Simulation summary

compound & symmetry & case & theory & remark & result \\
\hline
Nb5Se2S2 & C2/m & - & r2SCAN meta-GGA & metallic, and in good metals electrons carry most of the heat & electronic thermal conductivity from the Wiedemann–Franz law at room temperature 7.2 W/(m·K); Pugh's ratio B/G 2.02; speed of longitudinal sound waves 5.55 km/s; transverse sound velocity 3.03 km/s; mean sound speed 3.38 km/s; Debye temp. 384 K; minimum lattice thermal conductivity κ_min 0.94 W/(m·K) \\
RbCuIrBr6 & C2 & - & r2SCAN+rVV10 & - & main component V_zz of the EFG tensor at Rb -3.82 ×10²¹ V/m²; (V_xx − V_yy)/V_zz at the Rb site 0.09; abs(C_Q) for Rb 12.3 MHz; max. NQR freq. (Rb) 6.17 MHz; main component V_zz of the EFG tensor at Cu 16.3 ×10²¹ V/m²; (V_xx − V_yy)/V_zz at the Cu site 0.05 \\
c-Zr3N4 & I-43d & at 600 K & r2SCAN meta-GGA & - & median group velocity of heat-carrying phonons 2.7 km/s \\
Mn2VCl6 & C2/m, monoclinic & - & r2SCAN+U+rVV10 & - & mean local plus induced spin moment per Mn atom 5 μ_B; mean local plus induced spin moment per V atom 3 μ_B \\